Calculated properties

[DFT (r2SCAN)] NdCuSb2 (P4/nmm) (remark: another defect is cheaper): minimum swap energy ΔE_swap over pairs of unlike atoms = 3.39 eV
[DFT (r2SCAN)] MoIr2 (P2_1/m), elements: metals: minimum swap energy ΔE_swap over pairs of unlike atoms = 0.14 eV
[DFT (r2SCAN)] BiScO4 (P2/c): minimum swap energy ΔE_swap over pairs of unlike atoms = 0.80 eV
[DFT (r2SCAN)] Ca3Zn2P4 (C2/m): minimum swap energy ΔE_swap over pairs of unlike atoms = 2.59 eV